Computed values

P-type transport in hexagonal CsCa(CO3)F (space group P-62m) was studied in HSE06 + spin-orbit coupling (remark: The holes are so heavy that they may hop rather than move in bands, which the calculation assumes), where its Seebeck coefficient at 300 K (doping 1e+18 per cm³) equals 688 μV/K, its Seebeck coefficient at 300 K (doping 1e+19 per cm³) equals 489 μV/K, its Seebeck coefficient at 300 K (doping 1e+20 per cm³) equals 292 μV/K and its Seebeck coefficient at 300 K (doping 1e+21 per cm³) equals 100 μV/K.
P-type transport in tetragonal TaO(PO4) was studied in r2SCAN + spin-orbit coupling, where its Seebeck coefficient at 300 K (doping 1e+18 per cm³) equals 738 μV/K, its Seebeck coefficient at 300 K (doping 1e+19 per cm³) equals 539 μV/K, its Seebeck coefficient at 300 K (doping 1e+20 per cm³) equals 342 μV/K and its Seebeck coefficient at 300 K (doping 1e+21 per cm³) equals 155 μV/K.
Within r2SCAN + spin-orbit coupling, electron transport in trigonal ordered K1.5Na0.5CrO4 (space group P-3m1) (remark: The electrons are so heavy that they may hop rather than move in bands, which the calculation assumes) is found to have a Seebeck coefficient at 300 K (doping 1e+18 per cm³) of -768 μV/K, a Seebeck coefficient at 300 K (doping 1e+19 per cm³) of -569 μV/K, a Seebeck coefficient at 300 K (doping 1e+20 per cm³) of -371 μV/K and a Seebeck coefficient at 300 K (doping 1e+21 per cm³) of -173 μV/K.
Within r2SCAN + spin-orbit coupling, p-type transport in hexagonal SrZnSn (space group P63/mmc) (remark: The undoped crystal's own electrons and holes change the coefficient by 10 μV/K or more up to 10²⁰ per cm³ at 300 K, up to 10²⁰ at 600 K and up to 10²⁰ at 900 K, and the second set's often at heavier doping and lower temperature too. Those values, of which some even have their sign reversed, hang on the overlap, and on giving electrons and holes the same relaxation time. r2SCAN can close a real gap. HSE06 gives these bands no gap) is found to have a Seebeck coefficient at 300 K (doping 1e+18 per cm³) of -21 μV/K, a Seebeck coefficient at 300 K (doping 1e+19 per cm³) of -20 μV/K, a Seebeck coefficient at 300 K (doping 1e+20 per cm³) of -7 μV/K and a Seebeck coefficient at 300 K (doping 1e+21 per cm³) of 13 μV/K.
Within HSE06 + spin-orbit coupling, electrons in AgRhF4 (space group P21/c) is found to have a Seebeck coefficient at 300 K (doping 1e+18 per cm³) of -655 μV/K, a Seebeck coefficient at 300 K (doping 1e+19 per cm³) of -457 μV/K, a Seebeck coefficient at 300 K (doping 1e+20 per cm³) of -261 μV/K and a Seebeck coefficient at 300 K (doping 1e+21 per cm³) of -81 μV/K.
Within HSE06 + spin-orbit coupling, electrons in SbPO4 (space group P21/m) is found to have a Seebeck coefficient at 300 K (doping 1e+18 per cm³) of -666 μV/K, a Seebeck coefficient at 300 K (doping 1e+19 per cm³) of -468 μV/K, a Seebeck coefficient at 300 K (doping 1e+20 per cm³) of -277 μV/K and a Seebeck coefficient at 300 K (doping 1e+21 per cm³) of -120 μV/K.
Within r2SCAN + spin-orbit coupling, electron transport in NASICON NaZr2(PO4)3 (remark: The electrons are so heavy that they may hop rather than move in bands, which the calculation assumes) is found to have a Seebeck coefficient at 300 K (doping 1e+18 per cm³) of -720 μV/K, a Seebeck coefficient at 300 K (doping 1e+19 per cm³) of -522 μV/K, a Seebeck coefficient at 300 K (doping 1e+20 per cm³) of -322 μV/K and a Seebeck coefficient at 300 K (doping 1e+21 per cm³) of -116 μV/K.
Within r2SCAN + spin-orbit coupling, p-type transport in orthorhombic BiCuSnS4 (space group Imma) (remark: The undoped crystal's own electrons and holes change the coefficient by 10 μV/K or more up to 10²⁰ per cm³ at 300 K, up to 10²⁰ at 600 K and up to 10²¹ at 900 K, and the second set's often at heavier doping and lower temperature too. Those values, of which some even have their sign reversed, hang on the overlap, and on giving electrons and holes the same relaxation time. r2SCAN can close a real gap. HSE06 gives these bands a gap of 0.29 eV) is found to have a Seebeck coefficient at 300 K (doping 1e+18 per cm³) of -6 μV/K, a Seebeck coefficient at 300 K (doping 1e+19 per cm³) of 14 μV/K, a Seebeck coefficient at 300 K (doping 1e+20 per cm³) of 132 μV/K and a Seebeck coefficient at 300 K (doping 1e+21 per cm³) of 71 μV/K.
Electron transport in triclinic C6H16N2O10Te2V2 (space group P-1) was studied in HSE06 + spin-orbit coupling, where its Seebeck coefficient at 300 K (doping 1e+18 per cm³) equals -684 μV/K, its Seebeck coefficient at 300 K (doping 1e+19 per cm³) equals -485 μV/K, its Seebeck coefficient at 300 K (doping 1e+20 per cm³) equals -285 μV/K and its Seebeck coefficient at 300 K (doping 1e+21 per cm³) equals -83 μV/K.
Within r2SCAN + spin-orbit coupling, holes in rock-salt PbTe (space group Fm-3m) (remark: The undoped crystal's own electrons and holes change the coefficient by 10 μV/K or more up to 10¹⁸ per cm³ at 300 K, up to 10¹⁹ at 600 K and up to 10²⁰ at 900 K, and the second set's often at heavier doping and lower temperature too. Those values hang on the gap, and on giving electrons and holes the same relaxation time. r2SCAN usually makes a gap too narrow. HSE06 gives these bands a gap of 0.20 eV) is found to have a Seebeck coefficient at 300 K (doping 1e+18 per cm³) of 242 μV/K, a Seebeck coefficient at 300 K (doping 1e+19 per cm³) of 150 μV/K, a Seebeck coefficient at 300 K (doping 1e+20 per cm³) of 143 μV/K and a Seebeck coefficient at 300 K (doping 1e+21 per cm³) of 51 μV/K.
Within HSE06 + spin-orbit coupling, p-type transport in cubic TiIrZnAl (space group F-43m) is found to have a Seebeck coefficient at 300 K (doping 1e+18 per cm³) of 577 μV/K, a Seebeck coefficient at 300 K (doping 1e+19 per cm³) of 380 μV/K, a Seebeck coefficient at 300 K (doping 1e+20 per cm³) of 198 μV/K and a Seebeck coefficient at 300 K (doping 1e+21 per cm³) of 88 μV/K.
Within HSE06 + spin-orbit coupling, electron transport in β-K2Te2 (space group P63/mmc) is found to have a Seebeck coefficient at 300 K (doping 1e+18 per cm³) of -389 μV/K, a Seebeck coefficient at 300 K (doping 1e+19 per cm³) of -201 μV/K and a Seebeck coefficient at 300 K (doping 1e+20 per cm³) of -68 μV/K.
Within r2SCAN + spin-orbit coupling, electron transport in orthorhombic Ca2SnTe3 (space group Immm) is found to have a Seebeck coefficient at 300 K (doping 1e+18 per cm³) of -509 μV/K, a Seebeck coefficient at 300 K (doping 1e+19 per cm³) of -313 μV/K, a Seebeck coefficient at 300 K (doping 1e+20 per cm³) of -134 μV/K and a Seebeck coefficient at 300 K (doping 1e+21 per cm³) of -23 μV/K.
Within HSE06 + spin-orbit coupling, electrons in BiSe2 (space group C2/m) is found to have a Seebeck coefficient at 300 K (doping 1e+18 per cm³) of -317 μV/K, a Seebeck coefficient at 300 K (doping 1e+19 per cm³) of -147 μV/K, a Seebeck coefficient at 300 K (doping 1e+20 per cm³) of -91 μV/K and a Seebeck coefficient at 300 K (doping 1e+21 per cm³) of -31 μV/K.
Within r2SCAN + spin-orbit coupling, p-type transport in rhombohedral Ba2Zr7O16 (space group R-3) is found to have a Seebeck coefficient at 300 K (doping 1e+18 per cm³) of 640 μV/K, a Seebeck coefficient at 300 K (doping 1e+19 per cm³) of 441 μV/K, a Seebeck coefficient at 300 K (doping 1e+20 per cm³) of 245 μV/K and a Seebeck coefficient at 300 K (doping 1e+21 per cm³) of 95 μV/K.
Electron transport in monoclinic CsAs3O8 (space group C2/c) was studied in r2SCAN + spin-orbit coupling, where its Seebeck coefficient at 300 K (doping 1e+18 per cm³) equals -406 μV/K, its Seebeck coefficient at 300 K (doping 1e+19 per cm³) equals -215 μV/K and its Seebeck coefficient at 300 K (doping 1e+20 per cm³) equals -70 μV/K.
Within HSE06 + spin-orbit coupling, p-type transport in tetragonal ordered Mg0.5Cd0.5SnAs2 (space group I-4) is found to have a Seebeck coefficient at 300 K (doping 1e+18 per cm³) of 435 μV/K, a Seebeck coefficient at 300 K (doping 1e+19 per cm³) of 253 μV/K, a Seebeck coefficient at 300 K (doping 1e+20 per cm³) of 112 μV/K and a Seebeck coefficient at 300 K (doping 1e+21 per cm³) of 42 μV/K.
Within HSE06 + spin-orbit coupling, holes in Sr2Nb2O7 (space group Cmcm) is found to have a Seebeck coefficient at 300 K (doping 1e+18 per cm³) of 717 μV/K, a Seebeck coefficient at 300 K (doping 1e+19 per cm³) of 519 μV/K, a Seebeck coefficient at 300 K (doping 1e+20 per cm³) of 320 μV/K and a Seebeck coefficient at 300 K (doping 1e+21 per cm³) of 125 μV/K.
P-type transport in tetragonal ordered Mg0.25Hg0.5Cd0.25Te (space group I-42m) was studied in r2SCAN + spin-orbit coupling (remark: The undoped crystal's own electrons and holes change the coefficient by 10 μV/K or more up to 10¹⁸ per cm³ at 600 K and up to 10¹⁹ at 900 K, and the second set's often at heavier doping and lower temperature too. Those values, of which some even have their sign reversed, hang on the gap, and on giving electrons and holes the same relaxation time. r2SCAN usually makes a gap too narrow. HSE06 gives these bands a gap of 0.85 eV), where its Seebeck coefficient at 300 K (doping 1e+18 per cm³) equals 469 μV/K, its Seebeck coefficient at 300 K (doping 1e+19 per cm³) equals 276 μV/K, its Seebeck coefficient at 300 K (doping 1e+20 per cm³) equals 110 μV/K and its Seebeck coefficient at 300 K (doping 1e+21 per cm³) equals 32 μV/K.
Holes in Ca4Hf4O11 (space group Pm) was studied in HSE06 + spin-orbit coupling, where its Seebeck coefficient at 300 K (doping 1e+18 per cm³) equals 446 μV/K, its Seebeck coefficient at 300 K (doping 1e+19 per cm³) equals 253 μV/K, its Seebeck coefficient at 300 K (doping 1e+20 per cm³) equals 95 μV/K and its Seebeck coefficient at 300 K (doping 1e+21 per cm³) equals 33 μV/K.
Within r2SCAN + spin-orbit coupling, p-type transport in orthorhombic CaTiN2 (space group Pmmn) (remark: The undoped crystal's own electrons and holes change the coefficient by 10 μV/K or more up to 10¹⁸ per cm³ at 900 K, and the second set's often at heavier doping and lower temperature too. Those values hang on the gap, and on giving electrons and holes the same relaxation time. r2SCAN usually makes a gap too narrow. HSE06 gives these bands a gap of 1.84 eV) is found to have a Seebeck coefficient at 300 K (doping 1e+18 per cm³) of 459 μV/K, a Seebeck coefficient at 300 K (doping 1e+19 per cm³) of 270 μV/K, a Seebeck coefficient at 300 K (doping 1e+20 per cm³) of 133 μV/K and a Seebeck coefficient at 300 K (doping 1e+21 per cm³) of 40 μV/K.
Holes in wurtzite BAs (space group P63mc) was studied in HSE06 + spin-orbit coupling, where its Seebeck coefficient at 300 K (doping 1e+18 per cm³) equals 355 μV/K, its Seebeck coefficient at 300 K (doping 1e+19 per cm³) equals 177 μV/K and its Seebeck coefficient at 300 K (doping 1e+20 per cm³) equals 75 μV/K.
Within HSE06 + spin-orbit coupling, electron transport in rhombohedral GeP2Se6 (space group R3) is found to have a Seebeck coefficient at 300 K (doping 1e+18 per cm³) of -307 μV/K, a Seebeck coefficient at 300 K (doping 1e+19 per cm³) of -131 μV/K, a Seebeck coefficient at 300 K (doping 1e+20 per cm³) of -49 μV/K and a Seebeck coefficient at 300 K (doping 1e+21 per cm³) of -55 μV/K.
P-type transport in rhombohedral As2Se3 (space group R-3m) was studied in HSE06 + spin-orbit coupling, where its Seebeck coefficient at 300 K (doping 1e+18 per cm³) equals 558 μV/K, its Seebeck coefficient at 300 K (doping 1e+19 per cm³) equals 361 μV/K, its Seebeck coefficient at 300 K (doping 1e+20 per cm³) equals 177 μV/K and its Seebeck coefficient at 300 K (doping 1e+21 per cm³) equals 52 μV/K.